HSE06 gives ZnSiPSb (space group Cc) a volume of the conventional unit cell (Z = 4) of 366.1 Å³ and a volume per atom of 22.88 Å³.
r2SCAN gives AsO8SbSc2 (space group No. 65) a volume of the conventional unit cell of 269.6 Å³ and a number of formula units Z of 2.
r2SCAN gives Al4CO4 (aluminium tetraoxycarbide) (space group No. 36) a volume of the conventional unit cell of 445.7 Å³ and a number of formula units Z of 4.
r2SCAN predicts that GaPd3Sr2 (space group No. 194) has a volume of the conventional unit cell of 246.1 Å³, a number of atoms in the cell of 12 and a volume per atom of 20.51 Å³.
r2SCAN predicts that CaS4Tb2 (space group No. 227) has a volume of the conventional unit cell (Z = 8) of 1527 Å³.
r2SCAN predicts that BaYIO6 (space group P312) has a volume of the conventional unit cell (9 atoms) of 151.7 Å³.
r2SCAN+D3(BJ)-ATM predicts that ZnCl2 (zinc dichloride) (space group No. 166) has a volume of the conventional unit cell (hexagonal axes, Z = 3) of 191.2 Å³.
r2SCAN gives Cu2LaSi (space group No. 63) a volume of the conventional unit cell of 294.6 Å³, a number of formula units Z of 4 and a volume per atom of 18.41 Å³.
r2SCAN gives CTiO4 (space group F-43m) a volume of the conventional unit cell (Z = 4) of 391.1 Å³.
LDA gives Bi2Ti4O11 (bismuth tetratitanate) (space group No. 12) a volume of the conventional unit cell of 401.2 Å³, a number of formula units Z of 2 and a volume per atom of 11.80 Å³.
PET-MAD-S 1.6 (machine-learned potential) gives SiN2 (space group Pa-3) a volume of the conventional unit cell of 88.04 Å³ and a number of atoms in the cell of 12.
r2SCAN predicts that CaAg5 (space group P6/mmm) has a volume of the conventional unit cell of 124.6 Å³, a number of atoms in the cell of 6 and a volume per atom of 20.76 Å³.